According to HSE06+D3, InGaTeS2 (Cmc21) has a conventional cell volume of 485.2 Å³, a number of formula units Z of 4 and a volume per atom of 24.26 Å³.
At the HISS level, Ba3Ti2S7 (I4/mmm) shows a unit cell volume of 571.3 Å³, a number of formula units Z of 2 and a volume per atom of 23.80 Å³.
At the DFT (PBEsol) level, TlAlPAs (No. 156) shows a unit cell volume of 99.09 Å³ and a number of atoms in the cell of 4.
At the r2SCAN+D3(BJ) level, ZrSSe (No. 156) shows a unit cell volume of 72.30 Å³ and a number of atoms in the cell of 3.
According to hybrid DFT (HSE06), BaCuZnAl (No. 160) has a unit cell volume (hexagonal axes) of 296.7 Å³, a number of atoms in the cell of 12 and a volume per atom of 24.72 Å³.
According to DFT (r2SCAN), Y3GaC (No. 221) has a conventional cell volume of 114.4 Å³ and a number of atoms in the cell of 5.
According to PET-OMAD-S+D3(BJ) (machine-learned potential), bismuthinite (bismuth sulphide) has a conventional cell volume (20 atoms) of 457.9 Å³ and a volume per atom of 22.89 Å³.
At the DFT (r2SCAN) level, Y2Fe2Si2B (No. 8) shows a unit-cell volume of 236.7 Å³, a number of atoms in the cell of 14 and a volume per atom of 16.91 Å³.
According to MACE-MPA-0 (machine-learned potential), La3Ag4Sn2Ge2 (No. 12) has a conventional cell volume (Z = 2) of 528.8 Å³.
At the DFT (r2SCAN) level, LaYAuZn (P4mm) shows a volume of the unit cell (4 atoms) of 98.45 Å³.
According to DFT (r2SCAN), SnF2 (P-421m) has a cell volume V (Z = 2) of 133.4 Å³.
At the r2SCAN+rVV10 level, C12H12Dy2N2O16 (No. 2) shows a cell volume of 428.6 Å³ and a number of atoms in the cell of 44.
According to HSE03, Mn2RhGe (No. 123) has a cell volume V (Z = 1) of 59.31 Å³.
At the SevenNet-0 (machine-learned potential) level, Pb2BiTaO6 (P4/mmm) shows a cell volume (Z = 1) of 156.9 Å³.
At the r2SCAN+D3(BJ) level, MgScWO4 (No. 74) shows a conventional cell volume of 315.2 Å³, a number of formula units Z of 4 and a volume per atom of 11.26 Å³.
According to DFT (r2SCAN), Sr6Au2O (P21/c) has a conventional cell volume (Z = 2) of 597.4 Å³.
According to DFT (r2SCAN), SrNb5O8 (No. 83) has a cell volume (Z = 1) of 176.8 Å³.
At the SevenNet-0 (machine-learned potential) level, Ag2InCl5 (Cmcm) shows a unit cell volume (Z = 4) of 924.6 Å³.
At the DFT (LDA) level, Ca2H3PO6 (No. 189) shows a cell volume V of 116.4 Å³ and a number of atoms in the cell of 12.
According to DFT (r2SCAN), CrWCu8 (No. 10) has a unit cell volume (Z = 1) of 120.4 Å³ and a volume per atom of 12.04 Å³.
At the PBE+D3(BJ) level, beta-triniobium octabromide shows a unit cell volume (hexagonal axes, 66 atoms) of 1660 Å³.
According to DFT (r2SCAN), YbZnSn (P63mc) has a unit-cell volume of 136.5 Å³ and a number of atoms in the cell of 6.
According to vdW-DF2, TaVMoRh (No. 216) has a unit cell volume of 261.3 Å³ and a number of atoms in the cell of 16.
According to PBE+D3(BJ), VPtSSe3 (No. 156) has a cell volume (Z = 1) of 116.4 Å³ and a volume per atom of 19.39 Å³.